Heusler Cu₂HfAl | DFT (r2SCAN) | 11 component of the elastic stiffness tensor in Voigt notation: 198 GPa | 12 component of the elastic stiffness tensor in Voigt notation: 124 GPa | 44 component of the elastic stiffness tensor in Voigt notation: 80.4 GPa
Sc2RuZn4 (P4/nmm) | DFT (r2SCAN) | Fermi-level DOS projected onto Sc 3d orbitals (per eV per Sc atom): 0.12 | Fermi-level DOS projected onto Ru 4d orbitals (per eV per Ru atom): 0.25 | Fermi-level DOS projected onto Zn 3d orbitals (per eV per Zn atom): 0.004
SrPaO2N (I4/mcm) | DFT (r2SCAN) | Pa 6d orbital occupancy per atom: 1.8 | occupied Pa 6d band center relative to the valence band maximum: -3.93 eV | Pa 5f orbital occupancy per atom: 1.6 | occupied Pa 5f band center relative to the valence band maximum: -2.45 eV | O 2p orbital occupancy per atom: 4.8 | occupied O 2p band center relative to the valence band maximum: -3.66 eV
strontium promethium sulfide SrPm₄S₅ (R3̄m) | DFT (r2SCAN) | density ρ: 5.74 g/cm³ | energy relative to competing phases: 7 meV atom⁻¹ | D(E_F): 0.32 per eV per atom
Ti2ON (P4/mmm), (110) surface, ending in Ti2ON over Ti2ON | DFT (r2SCAN) | surface energy: 1.2 J/m²
barium platinum antimonide Ba₆PtSb₂ (P6̄2m) | r2SCAN+rVV10 | volume magnetization μ_0M: 0.032 T | spin polarisation at the Fermi level: 2 %
Sc₃RuAl₃Sn₂ intermetallic (P6̄2m) | hybrid DFT (HSE06) | theoretical electronic band gap: 0.0 eV
aluminum bismuth phosphide Al₂BiP (I4̄2d) | hybrid DFT (HSE06) | theoretical electronic band gap: 1.4 eV
WTeS (Pnnm) | r2SCAN+rVV10 | V/N: 22 Å³/atom
amorphous Zr62Ti38 oxide | r2SCAN with HSE06's shift (remark: a learned potential made the glass) | theoretical Tauc gap energy E_T: 4.298 eV | RI at 633 nm: 2.278
Pd17Se15 (Pm-3m) | DFT (r2SCAN) | N(E_F): 0.43 per eV per atom
In₂B₃NSb₄ (R3m) | DFT-PBEsol | formation energy from the elements: 0.5 eV/atom
potassium lithium lead bromide KLiPb₂Br₆ (R3) | r2SCAN+rVV10 | m_e* (∥ ab): 1.1 m_e | electron effective mass along c: 0.79 m_e
GeSeS (Pmm2), mobile holes (h⁺) | HSE06 + SOC | S (900 K, doping 1e+18 cm⁻³): 464 uV/K | S (900 K, doping 1e+19 cm⁻³): 490 uV/K | S (900 K, doping 1e+20 cm⁻³): 296 uV/K | S (900 K, doping 1e+21 cm⁻³): 109 uV/K
lanthanum tin oxide La₃SnO (C2/m) | r2SCAN+rVV10 | mean net atomic charge of La from Bader analysis: 1.14 e | mean net atomic charge of Sn from Bader analysis: -1.97 e | mean net atomic charge of O from Bader analysis: -1.44 e
HfOs intermetallic (Pm3̄m) | HSE06 + SOC | thermoelectric power of the undoped crystal at 300 K: 6 uV/K | thermoelectric power of the undoped crystal at 600 K: 12 uV/K | thermoelectric power of the undoped crystal at 900 K: 18 uV/K
indium tellurate (P321) | r2SCAN shifted to the HSE06 gap | direct absorption onset at α = 1 μm⁻¹: 3.59 eV | theoretical onset–gap separation (E_onset − E_gap): 0.50 eV | direct absorption onset at α = 10 μm⁻¹: 4.78 eV | α at 589 nm (direct transitions only): 0.00 per μm | ideal solar cell efficiency for a 0.5 μm thick absorber with direct absorption only: 1.2 %
Ni(SO4)2 (R3) | r2SCAN+U | minimum sulfur–oxygen bond distance d_min: 1.45 Å | minimum nickel–oxygen bond distance d_min: 2.01 Å
ZnCdH₄F₈ (F222) | DFT-PBEsol | V/N: 9 Å³/atom
YAgSSe (P2₁), external pressure of 8 GPa | hybrid DFT (HSE06) | V/N: 21 Å³/atom
La3IrPt2Sn3 (P-62m) | DFT (r2SCAN) | V/N: 24 Å³/atom
orthorhombic strontium orthosilicate, inner-shell 3d electrons of Sr atoms, reference: strontium, in space group 225 | DFT (r2SCAN) | BE relative to the VBM: 131.48 eV | ΔBE: -2.72 eV | core-level shift in the initial-state approximation: -4.69 eV | core-level shift due to final-state effects: 1.97 eV
Mg3Rh2In2 (R-3m) | DFT (r2SCAN) | minimum rhodium–indium bond distance d_min: 2.67 Å | minimum magnesium–rhodium bond distance d_min: 2.71 Å | nearest-neighbour spacing d(Mg–Mg): 2.89 Å
Li2Pt(IO3)6 (P3), interstitial O, in equilibrium with the phases into which the crystal would decompose | r2SCAN with HSE06 band edges | ΔE_f(q = +2) with the Fermi energy at the VBM: -0.76 eV | ΔE_f(q = +1) with the Fermi energy at the VBM: 0.57 eV | ΔE_f(q = 0) with the Fermi energy at the VBM: 1.60 eV | ΔE_f(q = -1) with the Fermi energy at the VBM: 4.40 eV | ΔE_f(q = -2) with the Fermi energy at the VBM: 6.30 eV
NiInTeO6 (P42nm) | r2SCAN+U | V/N: 11 Å³/atom
Cd₅BeS₄Se₂ (Pmm2) | SevenNet-0 (machine-learned potential) | V/N: 25 Å³/atom
Ba₂PdSn₆ intermetallic (P3̄m1) | the Boltzmann equation for a metal (r2SCAN, scaled by Ziman's formula, with PBEsol's spin-orbit correction) | r2SCAN Ziman electron-phonon resistivity at 77 K, SOC-corrected where applicable: 12.30 uOhm cm
Ag5S (Cmmm) | DFT (r2SCAN) | N(E_F): 0.20 per eV per atom
Pb₃SnSeTe₃ (P4/mmm), +3% biaxial strain parallel to (001) | HISS+SOC | theoretical direct band gap: 0.336 eV | strain energy: 21.33 meV atom⁻¹ | average in-plane normal stress (+ tensile, − compressive): 3.201 GPa
sodium gallium molybdenum fluoride Na₂GaMoF₈ (Cmmm) | r2SCAN+U | electron effective mass along c: 0.70 m_e | conduction-band effective mass along b: 1.1 m_e | conduction-band effective mass along a: 1.2 m_e
Ba₂OS (Pmn2₁) | r2SCAN+rVV10 | ΔE_hull: 78 meV atom⁻¹ | cohesive energy (E_coh): 5.16 eV/atom | density ρ: 4.97 g/cm³
calcium cobalt boride CaCoB (P4/nmm) | r2SCAN+rVV10 | CIE L*: 71 | a* value: -5 | b* value: 13 | CIELAB chroma: 14